Calculated properties

At the r2SCAN meta-GGA level, Re2ScO6 in P21/c (remark: metallic, and in good metals electrons carry most of the heat) shows a Pugh ratio (K/G) of 2.08, a speed of longitudinal sound waves of 6.95 km/s, a transverse elastic wave velocity v_t of 3.77 km/s, an average elastic wave velocity v_m of 4.20 km/s, a Debye temperature T_D of 560 K and a lower limit of lattice thermal conductivity of 1.6 W/(m·K).
According to r2SCAN meta-GGA, Ga2AuSc8 in C2/m has a scandium 3d occupation number per atom of 1.8, an E_F-referenced center of mass of the occupied Sc 3d partial DOS of -1.21 eV, a gold 5d occupation number per atom of 9.5, an E_F-referenced center of mass of the occupied Au 5d partial DOS of -5.46 eV, a gallium 4s occupation number per atom of 1.3 and an E_F-referenced center of mass of the occupied Ga 4s partial DOS of -6.61 eV.
According to r2SCAN+rVV10, In5SnSb3Te in C2221 has a bulk modulus B_0 of 43 GPa.
According to r2SCAN meta-GGA, Pd6P in P21/c has a volume-normalized absorption cross section of a small nanosphere in water (400–700 nm) of 18 μm²/μm³ and a volume-normalized absorption cross section of a small nanosphere in water (700–1350 nm) of 4.6 μm²/μm³.